Calculations on Bi1 Pb2 Tb1 [#123] with r2SCAN+rVV10 (remark: 4f moments left out) yield a net magnetic moment of 0.00 μB per formula unit.